HSE06+D3 predicts that monoclinic CaClI in C2/m (under uniaxial strain of +3% in the [001] direction) has a cell parameter along the b axis of 4.312 Å, a c of 7.646 Å, a D_calc of 3.073 g/cm³, an average nearest-neighbor distance of 2.888 Å, a smallest first-neighbour distance of calcium of 2.756 Å and a maximum first-shell Ca–neighbour separation r_max of 2.777 Å.